First-principles data

## triclinic Eu₂CoS₂O₁₄Te₂ [P1̄]
r²SCAN+U results
crystal density: 5.12 g/cm3

## tetragonal CdCs₃H₅ [I4/mcm], hole carriers
HSE06 + spin-orbit coupling results
Seebeck coefficient (1e+18 cm⁻³ doping, 600 K): 563 μV/K
Seebeck coefficient (1e+19 cm⁻³ doping, 600 K): 366 μV/K
Seebeck coefficient (1e+20 cm⁻³ doping, 600 K): 182 μV/K
Seebeck coefficient (1e+21 cm⁻³ doping, 600 K): 58 μV/K

## triclinic Zr₃Y₄O₁₂ [P1], calculated at 300 K
DFT-r2SCAN results
third-order anharmonic force in classically sampled thermal configurations as a percent of the harmonic force: 13
four-phonon share of heat-carrying phonon scattering in per cent: 11
coherence contribution to lattice thermal conductivity in percent: 21

## rhombohedral Hf₇Ca₂O₁₆ [R3̄], vacant O site, 6c site (0, 0, 0.43)
r²SCAN with HSE06 band edges results
remark: further charges may be stable
(2+/0) CTL above the VBM: 4.10 eV
(2+/0) CTL below the CBM: 1.88 eV